CdNaO4V (Cmcm) by r²SCAN -> Na-site Vzz -0.153 ×10²¹ V/m², η of the EFG at Na 0.73, abs(CQ) for Na 0.384 MHz, highest-frequency Na NQR line 0.208 MHz, Cd-site Vzz -17.1 ×10²¹ V/m², η of the EFG at Cd 0.62
As3GaIn4Sb2 (Cm), neutral In vacancy defect (Vac_In) (site 1 of 4), supercell size: 30 atoms, reference: pure elements by r²SCAN+D4+SOC (remark: doubtful: it includes the strain energy of another functional's geometry) -> defect formation energy 2.94 eV
La2SiO4(CO3) (P-1), at 600 K by r²SCAN -> median phonon MFP for thermal transport 4.5 nm, median group speed of heat-conducting phonon modes 2.5 km/s, κ-weighted median phonon relaxation time 1.7 ps
half-Heusler BiLuNi, hole-type charge carriers by r²SCAN + spin-orbit coupling (remark: The undoped crystal's own electrons and holes change the coefficient by 10 μV/K or more up to 10¹⁹ per cm³ at 300 K, up to 10²⁰ at 600 K and up to 10²⁰ at 900 K, and the second set's often at heavier doping and lower temperature too. Those values, of which some even have their sign reversed, hang on the gap, and on giving electrons and holes the same relaxation time. HSE06 gives these bands a gap of 0.09 eV) -> 300 K Seebeck coefficient when doped to 1e+18 carriers per cubic centimeter 83 μV K⁻¹, 300 K Seebeck coefficient when doped to 1e+19 carriers per cubic centimeter 217 μV K⁻¹, 300 K Seebeck coefficient when doped to 1e+20 carriers per cubic centimeter 87 μV K⁻¹, 300 K Seebeck coefficient when doped to 1e+21 carriers per cubic centimeter 23 μV K⁻¹
Mg4Co (I4/m) by GGA-PBEsol -> lowest optical-branch frequency at the BZ center (negative for an imaginary mode) 161.9 1/cm
monoclinic Gd2O3 (C2/m) by HSE06, on the structure from r²SCAN -> optical dielectric constant ε∞ calculated with HSE06 4.05 [expt.: Gd2O3 (Ia-3): electronic permittivity = 4.41 (square of refractive index)]
half-Heusler CoHfSb by r²SCAN -> bulk modulus 153 GPa
NiPdSi(11-21) surface (P-62m), NiSi-terminated, with Pd beneath by r²SCAN -> work function Φ 4.87 eV